Computed values

monoclinic PdPtCo<sub>2</sub>O<sub>4</sub> (palladium platinum cobalt oxide) (P2/m, #10) | MACE-MPA-0 (machine-learned potential) | volume of the unit cell: 87.08 Å³ | number of formula units Z: 1
trigonal Co-Cu-Al compound CoCuAl<sub>3</sub> (P3m1, #156) | CHGNet 0.3.0 (machine-learned potential) | unit cell volume (Z = 1): 70.66 Å³
orthorhombic LaPtH<sub>3</sub> (lanthanum platinum hydride) (Cmcm, #63) | r²SCAN+rVV10 | cell volume V (20 atoms): 236.0 Å³ | volume per atom: 11.80 Å³
trigonal CsCu<sub>3</sub>S<sub>2</sub> (cesium copper sulfide) (P-3m1, #164) | r2SCAN meta-GGA | volume of the unit cell (Z = 1): 163.7 Å³ | volume per atom: 27.29 Å³
triclinic La<sub>2</sub>CrO<sub>2</sub>Br<sub>4</sub> (P-1, #2) | r²SCAN+U | unit cell volume (18 atoms): 491.4 Å³ | volume per atom: 27.30 Å³
orthorhombic YGe<sub>3</sub> (yttrium germanide) (Cmcm, #63) | DFT (PBEsol) | conventional cell volume (Z = 4): 320.2 Å³
orthorhombic Sc-Mo-Al-In compound ScMo<sub>2</sub>Al<sub>3</sub>In (Fmm2, #42) | HSE06 hybrid DFT | unit cell volume (28 atoms): 481.9 Å³
L10 NiPt (P4/mmm, #123) | EAM (force field) | conventional cell volume (2 atoms): 25.22 Å³